With DFT-PBEsol, we obtain for Pt1 Rh2 Zn3 Zr3 in P-62m a volume of the conventional unit cell of 149.4 Å³ and a number of atoms in the cell of 9.
With DFT-PBEsol, we obtain for F4 K3 Na1 in Pm-3m a conventional cell volume of 138.9 Å³, a number of formula units Z of 1 and a volume per atom of 17.36 Å³.
With PET-OMAD-S (machine-learned potential), we obtain for Ba1 In2 Te4 in Cccm a unit-cell volume of 1027 Å³ and a number of atoms in the cell of 28.
Calculations on Fe2 Pd1 Pt1 Sb4 Ti4 in I-4 with DFT-HSE06 yield a unit-cell volume (24 atoms) of 428.8 Å³.